DFT results

Aurivillius-phase BaBi2Nb2O9, negative charge carriers (e⁻) | r2SCAN + spin-orbit coupling | thermoelectric power at 900 K and a carrier density of 1e+18 cm⁻³: -656 uV/K | thermoelectric power at 900 K and a carrier density of 1e+19 cm⁻³: -458 uV/K | thermoelectric power at 900 K and a carrier density of 1e+20 cm⁻³: -266 uV/K | thermoelectric power at 900 K and a carrier density of 1e+21 cm⁻³: -108 uV/K
AlInAs2(001) [zincblende (100)]/CdSnAs2(100) interface, fit 4 | r2SCAN+rVV10 (remark: not checked against measurements) | ΔEv (film relative to the substrate): -0.23 eV | ΔEc (film relative to the substrate): 0.90 eV
CaSnO3 (space group R-3c) | r2SCAN meta-GGA | electric field gradient Vzz at Ca: 4.61 ×10²¹ V/m² | electric field gradient asymmetry η at the calcium nucleus: 0.00 | magnitude of CQ(Ca): 4.55 MHz | highest ν_NQR(Ca): 0.975 MHz | electric field gradient Vzz at Sn: 1.95 ×10²¹ V/m² | electric field gradient asymmetry η at the tin nucleus: 0.00
EuAg2SiS4 (space group I222) | r2SCAN meta-GGA | magnetization M: 0.88 Bohr magnetons per atom
C14H14AgN5O3 (space group P2/c) | HSE06 hybrid DFT | computed minimum direct band gap: 3.11 eV | computed energy gap including spin-orbit interaction: 2.95 eV
Cs3As2Cl9 (space group P-3m1) | r2SCAN+rVV10 | maximum phonon wavenumber: 319 cm⁻¹ | ⟨ωph⟩: 125 cm⁻¹ | Debye temperature from the mean phonon frequency: 241 K | maximum phonon gap: 0 cm⁻¹ | zero-point energy (ZPE): 23.3 meV atom⁻¹ | specific heat at constant volume at 298 K: 0.387 J/g·K
Tl2CrNpO8 (space group Cmmm) | r2SCAN meta-GGA | convex hull distance ΔE_hull: 130 meV atom⁻¹ | cohesive energy: 4.67 eV per atom | theoretical density: 8.68 g/cm^3 | formation energy with SOC: -1.781 eV per atom
HfZrO4 (space group Pc), complex formed by a tantalum-on-hafnium substitution and a gallium-on-hafnium substitution (Ta_Hf–Ga_Hf), chemically ordered alloy | HSE06 hybrid DFT (remark: the host may rearrange around Ga_Hf–Ta_Hf(+2); shallow levels aren't counted) | highest thermodynamically stable charge state: 2 e